{"compound": "Zr2AlSi", "space_group": "P21/m", "method": "DFT-r2SCAN", "CIE 1976 lightness": 74, "CIE a*": 0.00, "b* (CIELAB color)": 1, "chroma C*": 1}
{"compound": "Ti₂IrPtCu₂In₂", "space_group": "P-4m2", "method": "DFT-r2SCAN", "CIE 1976 lightness": 75, "CIE a*": 3, "b* (CIELAB color)": 8, "chroma C*": 8}
{"compound": "Sc₂In₃", "space_group": "Fdd2", "method": "DFT-r2SCAN", "CIE 1976 lightness": 77, "CIE a*": 2, "b* (CIELAB color)": 1, "chroma C*": 2}
{"compound": "Zr₆Co₂Rh", "space_group": "Immm", "method": "DFT-r2SCAN", "CIE 1976 lightness": 80, "CIE a*": 1, "b* (CIELAB color)": 2, "chroma C*": 2}
{"compound": "Hf₆Ga₂Al", "space_group": "P-62m", "method": "DFT-r2SCAN", "CIE 1976 lightness": 79, "CIE a*": -9, "b* (CIELAB color)": 9, "chroma C*": 13}
{"compound": "MgTi₂Pd₈", "space_group": "C2/m", "method": "DFT-r2SCAN", "CIE 1976 lightness": 81, "CIE a*": 0.00, "b* (CIELAB color)": -2, "chroma C*": 2}
{"compound": "YRh", "space_group": "Cmcm", "method": "DFT-r2SCAN", "CIE 1976 lightness": 81, "CIE a*": 0.00, "b* (CIELAB color)": 2, "chroma C*": 2}
{"compound": "ScHfCoRh", "space_group": "F-43m", "method": "DFT-r2SCAN", "CIE 1976 lightness": 74, "CIE a*": 3, "b* (CIELAB color)": 4, "chroma C*": 5}
{"compound": "Nb₂MnPd", "space_group": "P4/mmm", "method": "DFT-r2SCAN", "CIE 1976 lightness": 82, "CIE a*": 1, "b* (CIELAB color)": 2, "chroma C*": 2}
{"compound": "CrMn₂Ru", "space_group": "Fm-3m", "method": "DFT-r2SCAN", "CIE 1976 lightness": 74, "CIE a*": 3, "b* (CIELAB color)": -5, "chroma C*": 6}
{"compound": "Mn₃GeN", "space_group": "Pm-3m", "method": "DFT-r2SCAN", "CIE 1976 lightness": 77, "CIE a*": 1, "b* (CIELAB color)": 4, "chroma C*": 4}
{"compound": "Nb₂CrFe", "space_group": "P4/mmm", "method": "DFT-r2SCAN", "CIE 1976 lightness": 81, "CIE a*": 0.00, "b* (CIELAB color)": -1, "chroma C*": 1}
{"compound": "VFePd₆", "space_group": "P4/mmm", "method": "DFT-r2SCAN", "CIE 1976 lightness": 84, "CIE a*": 1, "b* (CIELAB color)": -2, "chroma C*": 3}
{"compound": "TaNbGaC", "space_group": "P-3m1", "method": "DFT-r2SCAN", "CIE 1976 lightness": 74, "CIE a*": 1, "b* (CIELAB color)": -1, "chroma C*": 2}
{"compound": "NbV₂Sn", "space_group": "P4/mmm", "method": "DFT-r2SCAN", "CIE 1976 lightness": 80, "CIE a*": -2, "b* (CIELAB color)": 4, "chroma C*": 5}
{"compound": "Nb14RhGa", "space_group": "Cmmm", "method": "DFT-r2SCAN", "CIE 1976 lightness": 83, "CIE a*": 0.00, "b* (CIELAB color)": 6, "chroma C*": 6}
{"compound": "ZrFe4Al", "space_group": "F-43m", "method": "DFT-r2SCAN", "CIE 1976 lightness": 80, "CIE a*": -1}
{"compound": "LaFeCo₂", "space_group": "R-3m", "method": "DFT-r2SCAN", "CIE 1976 lightness": 78, "CIE a*": 1, "b* (CIELAB color)": -1, "chroma C*": 2}
{"compound": "LaNiPdSbAs", "space_group": "P4/nmm", "method": "DFT-r2SCAN", "CIE 1976 lightness": 73, "CIE a*": -1, "b* (CIELAB color)": 2, "chroma C*": 2}
{"compound": "La2PtSn3", "space_group": "Pmm2", "method": "DFT-r2SCAN", "CIE 1976 lightness": 75, "CIE a*": 3, "b* (CIELAB color)": 0.00, "chroma C*": 3}
{"compound": "TaW", "space_group": "P4/nmm", "method": "DFT-r2SCAN", "CIE 1976 lightness": 78, "CIE a*": 1, "b* (CIELAB color)": 2, "chroma C*": 2}
{"compound": "Y₂Mg₃Au₄", "space_group": "P-3m1", "method": "DFT-r2SCAN", "CIE 1976 lightness": 82, "CIE a*": 2, "b* (CIELAB color)": 12, "chroma C*": 13}
{"compound": "Rh₅Ga₂Al", "space_group": "Pbam", "method": "DFT-r2SCAN", "CIE 1976 lightness": 83, "CIE a*": -1, "b* (CIELAB color)": 2, "chroma C*": 2}
{"compound": "Ag₄Se₂F", "space_group": "Cmcm", "method": "DFT-r2SCAN", "CIE 1976 lightness": 53, "CIE a*": 2, "b* (CIELAB color)": -9, "chroma C*": 9}
{"compound": "RhPt₅Cu₂", "space_group": "Pbam", "method": "DFT-r2SCAN", "CIE 1976 lightness": 89, "CIE a*": -2, "b* (CIELAB color)": 4, "chroma C*": 4}
{"compound": "YCu₃Rh₄O₁₂", "space_group": "Im-3", "method": "r2SCAN+U", "CIE 1976 lightness": 68, "CIE a*": -3, "b* (CIELAB color)": 1, "chroma C*": 3}
{"compound": "Mg₈Mn", "space_group": "I4/mmm", "method": "DFT-r2SCAN", "CIE 1976 lightness": 94, "CIE a*": 0.00, "b* (CIELAB color)": -1, "chroma C*": 1}
{"compound": "CaAgSi₂", "space_group": "Pnma", "method": "DFT-r2SCAN", "CIE 1976 lightness": 70, "CIE a*": 2, "b* (CIELAB color)": -1, "chroma C*": 3}
{"compound": "Ti₂NiP", "space_group": "P2₁/m", "method": "DFT-r2SCAN", "CIE 1976 lightness": 75, "CIE a*": -1, "b* (CIELAB color)": -1, "chroma C*": 1}
{"compound": "MnRuAl₂", "space_group": "P4/mmm", "method": "DFT-r2SCAN", "CIE 1976 lightness": 77, "CIE a*": -2, "b* (CIELAB color)": -1, "chroma C*": 3}
{"compound": "RuCuAl₂", "space_group": "P4/mmm", "method": "DFT-r2SCAN", "CIE 1976 lightness": 76, "CIE a*": 4, "b* (CIELAB color)": 10, "chroma C*": 10}
{"compound": "AgAu₂Zn₆", "space_group": "C2/m", "method": "DFT-r2SCAN", "CIE 1976 lightness": 88, "CIE a*": 0.00, "b* (CIELAB color)": 0.00, "chroma C*": 0.00}